Computed values

formula & space group & theory & result \\
\hline
Cs2S & P42/mnm & r²SCAN+rVV10 & cell volume 318.7 Å³; number of formula units Z 2; volume per atom 53.12 Å³ \\
cubic SiH$_{4}$ & #217 & MACE-MPA-0+D3(BJ) (machine-learned potential) & conventional cell volume 122.8 Å³; number of atoms in the cell 10 \\
Ga$_2$AgMo & P4/mmm & PET-OMAD-S (machine-learned potential) & conventional cell volume 60.32 Å³; number of atoms in the cell 4 \\
trigonal Hg$_{3}$SSe$_{2}$ & #156 & mBEEF & volume of the conventional unit cell (12 atoms) 341.9 Å³ \\
TiVTaC3 & Imm2 & PBEsol & cell volume V (Z = 2) 118.9 Å³ \\
triclinic ZnCd$_{5}$S$_{4}$Te$_{2}$ & #1 & HSE06 & unit cell volume 328.3 Å³; number of formula units Z 1 \\
orthorhombic CoNiSi$_{2}$ & #26 & PBEsol & volume of the unit cell 92.68 Å³; number of formula units Z 2 \\
In2AlAs3 & P3m1 & PBE+D3 & unit-cell volume (12 atoms) 327.2 Å³ \\
ScCu4ZnAl2 & P4/mmm & PBEsol & unit cell volume 109.3 Å³; number of formula units Z 1 \\
Ba2Cl3F & Pn-3m & LDA & unit-cell volume (12 atoms) 336.5 Å³; volume per atom 28.04 Å³ \\
orthorhombic BaSrZr$_{2}$O$_{6}$ & #38 & PBEsol & unit cell volume 288.1 Å³; number of formula units Z 2 \\
orthorhombic Nb$_{5}$Cu & #65 & r²SCAN+rVV10 & unit-cell volume (Z = 2) 202.4 Å³; volume per atom 16.87 Å³ \\